First-principles data

Al3RuCo2 (P4/mmm, tetragonal)
functional: DFT (r2SCAN)
electrons per atom (filled shells, Co 3d): 8.1
band centre from the Fermi level (filled shells, Co 3d): -1.76 eV
electrons per atom (filled shells, Ru 4d): 7.7
band centre from the Fermi level (filled shells, Ru 4d): -2.26 eV
electrons per atom (filled shells, Al 3p): 2.2
band centre from the Fermi level (filled shells, Al 3p): -4.05 eV